{"compound": "ZnPt3O6", "space_group": "Cmmm", "system": "self-trapped hole", "method": "DFT (r2SCAN)", "remark": "no self-trapped carrier was found", "trapping energy E_trap [eV]": 0.00}
{"compound": "chalcopyrite copper aluminum selenide", "system": "self-trapped electron", "method": "DFT (r2SCAN)", "remark": "no self-trapped carrier was found", "trapping energy E_trap [eV]": 0.00}
{"compound": "MgAs2", "space_group": "I4_122", "system": "self-trapped electron", "method": "DFT (r2SCAN)", "remark": "no self-trapped carrier was found", "trapping energy E_trap [eV]": 0.00}
{"compound": "MgCd3Te4", "space_group": "I-42m", "system": "self-trapped hole", "method": "r²SCAN+rVV10", "remark": "no self-trapped carrier was found", "trapping energy E_trap [eV]": 0.00}